DFT results

trigonal ordered In0.75Ga0.25N [P3m1] by PBEsol => volume of the unit cell (8 atoms) 115.7 Å³
Zr4CrN5 [R-3m] by PET-OMat-S (machine-learned potential) => volume of the unit cell (hexagonal axes) 342.1 Å³, number of atoms in the cell 30
tetragonal NaW2O6 [P4/mmm] by PBE => volume of the unit cell 115.4 Å³, number of atoms in the cell 9, volume per atom 12.82 Å³
TaNbC2 [P-6m2] by PBE => volume of the unit cell (4 atoms) 46.52 Å³
cubic InN [F-43m] by PET-OMat-S (machine-learned potential) => volume of the unit cell 128.9 Å³, number of formula units Z 4
trigonal CSi5 [P3m1] by PBE => volume of the unit cell (Z = 1) 101.9 Å³, volume per atom 16.98 Å³
tetragonal Ti2TaFe3 [P4/mmm] by r2SCAN => volume of the unit cell (6 atoms) 81.18 Å³, volume per atom 13.53 Å³
Hg2SnSiP4 [I-4] by r2SCAN => volume of the unit cell (16 atoms) 371.7 Å³